Computed values

At the PET-OMat-S (machine-learned potential) level, Sc5PtAg4 in P4/mmm, tetragonal shows a bulk modulus of 85 GPa.
At the r2SCAN+U+rVV10 level, MnTiF6·6H2O in R-3, rhombohedral shows a DOS effective mass md* of the conduction band of 36 m_e, a NC (300 K) of 5.3e+21 cm^-3, a splitting between the lowest CB and the next like-spin CB of 0.00 eV, a spin splitting between the conduction band edges of 0.01 eV, a hole density-of-states effective mass of 23 m_e and an effective density of states in the valence band at room temperature of 2.7e+21 cm^-3.
According to r2SCAN+SOC, a Sn-on-Al substitution (next to 12 Ag) in Ag7Al3 in P-1, triclinic (1 in every 9 substituted) (remark: doubtful) has a density of states within about 0.4 eV of the Fermi energy of 0.253 states/eV per atom.
At the PBEsol+DMFT at 600 K with a fixed double counting, paramagnetic level, ZrTiVMn3 in P-3m1, trigonal shows a DMFT gap in the paramagnetic phase of 0.0 eV, a DMFT mass enhancement 1/Z of 1.86, a Sommerfeld coefficient γ per formula unit from DMFT of 41.4 mJ/(mol K²), a highest DMFT-calculated instantaneous local moment along the quantization axis of 2.31 μ_B and a maximum persistent local moment μ_loc (one Cartesian component, paramagnetic DMFT) of 0.92 μ_B.
At the DFT (r2SCAN) level, HgAl2S4 in I-4, tetragonal shows a LTC in the direction of easiest heat flow at room temperature from the phonon Boltzmann equation at the r2SCAN level of 2.62 W/m-K.
At the r2SCAN+U shifted to the HSE06 gap level, Li3MoCl6 in P-31c shows an E_onset (direct absorption, α = 1/μm) of 4.18 eV, a theoretical E_onset − Eg of 0.51 eV, an E_onset (direct absorption, α = 10/μm) of 5.26 eV, a 589 nm absorption coefficient due to k-conserving transitions of 0.00 per μm and a photovoltaic efficiency limit of a 0.5 μm film from direct optical transitions of 0.0 %.
At the hybrid DFT (HSE06) level, Cs2TeI4Br2 in I4/mmm shows a theoretical Eg of 1.85 eV.
According to r2SCANh, calcium metagermanate wollastonite has a theoretical Eg of 5.22 eV.
According to hybrid DFT (HSE06), TlMnF4 in C2/c has a theoretical lowest direct bandgap of 3.60 eV and a theoretical band gap in the presence of spin-orbit coupling of 3.56 eV.
According to r2SCAN+rVV10 with HSE06 band edges, Pn-3m SiC2N4(110) on Imma Ca3GeO(001) has a valence band offset Ev(film) − Ev(substrate) of -3.12 eV and a conduction band offset Ec(film) − Ec(substrate) of 1.83 eV.
According to DFT (r2SCAN), ZrNbP in Pnma, orthorhombic has an ωp of 3.23 eV, an rms band velocity at the Fermi level of 3.89 ×10⁵ m/s, a ρ·λ of 19.8 ×10⁻¹⁶ Ω m², a ħω_p,min of 2.90 eV, a plasma frequency along the direction where it is highest of 3.38 eV and a ρλ along the most favorable axis of 17.9 ×10⁻¹⁶ Ω m².
At the r2SCAN+U level, La2FeGaO6 in P21/c, monoclinic shows a bulk modulus of 178 GPa.
At the r2SCAN+rVV10 level, SrSnTe2 in P4/mmm shows a minimum tin–tellurium bond distance d_min of 3.26 Å and a minimum strontium–tellurium bond distance d_min of 3.26 Å.
At the r2SCAN + SOC level, ordered Hf0.5Ti0.5Fe2 in F-43m, cubic shows a μ₀M_spin of 0.99 T.
According to r2SCAN+U, Ca2TiMoO6 in P-1 has an effective mass of electrons along the crystallographic c axis of 1.5 m_e, an electron effective mass me* at 5° to [1−10] of 4.5 m_e and an electron effective mass me* at 7° to [110] of 5.3 m_e.
At the DFT (r2SCAN) level, NbMnGe in P-62m, hexagonal (remark: metallic, and in good metals electrons carry most of the heat) shows a B/G ratio of 1.69, a longitudinal sound velocity of 5.87 km/s, a shear wave velocity of 3.37 km/s, an average elastic wave velocity vm of 3.75 km/s, a θD of 448 K and a lower limit of lattice thermal conductivity of 1.1 W/m-K.